First-principles data

TaNbO₅ (C2/c), disordered solid solution / r²SCAN / energy of formation -2.99 eV/atom
Hg₃BeTe₄ (110) surface (P4̄3m) / r²SCAN+rVV10 / surface energy 0.30 J/m2
MnAlB (C2/m) / HSE / lowest optical phonon at the zone centre (negative if imaginary) 273.4 cm⁻¹
Mg2NF (I41/amd), S on F's site / r²SCAN with HSE06 band edges (remark: further charges may be stable) / zero phonon line (electron capture at charge 0) 2.19 eV / relaxation energy (electron capture at charge 0) 0.84 eV / mean phonon energy (electron capture at charge 0) 59 meV / lower bound on the Huang Rhys factor (electron capture at charge 0) 14.1 / classical barrier to nonradiative capture (electron capture at charge 0) 0.55 eV / emission peak if radiative (electron capture at charge 0) 1.35 eV